According to MS-B86bl, NiPtY2 (space group P4/mmm) has a DOS near EF (about ±0.2 eV) of 0.629 states/eV per atom.
At the r²SCAN level, RhAsS (space group P213) (at 300 K) shows a median mean free path of heat carriers of 140 nm, a median vg of heat-carrying phonons of 3.4 km/s and a thermal-conductivity-weighted median phonon lifetime of 34 ps.
According to r2SCAN+rVV10, Bi4In6Ba (space group P-6m2) has a shortest In–Bi distance of 3.08 Å and a shortest Ba–Bi distance of 3.79 Å.
According to r²SCAN, CdPd2Ca2 (space group Immm) (remark: metallic, and in good metals electrons carry most of the heat) has an electronic heat conductivity λe at room temperature by the Wiedemann–Franz–Lorenz law of 88 W/mK, a K/G of 2.64, a longitudinal sound velocity vL of 4.06 km/s, a transverse sound velocity of 2.04 km/s, an average acoustic velocity of 2.28 km/s, a Debye temp. of 240 K and a lower limit of lattice thermal conductivity of 0.57 W/mK.
At the r2SCAN+U level, FeKF4 (space group Cmcm) (remark: has imaginary modes) shows a minimum phonon frequency (negative if imaginary) of -41 cm⁻¹, a phonon cutoff frequency of 629 cm⁻¹ and a highest long-wavelength LO phonon frequency ωLO of 626 cm⁻¹.
At the r2SCAN+rVV10 level, Pnma PbCl2(101) covered by Pm-3m RuAl(100), fit 2 shows a shortest nearest-neighbor distance across the interface of 2.38 Å and an interface dipole of -0.208 eV.
According to optB88-vdW, Rh10ScZr (space group C2/m) (uniaxially strained by -1.5% along [100]) has a DOS near EF (about ±0.4 eV) of 1.146 states/eV per atom.
At the MACE-MPA-0 (machine-learned potential) level, LuBiO3 (space group R3c) shows a B0 of 83 GPa.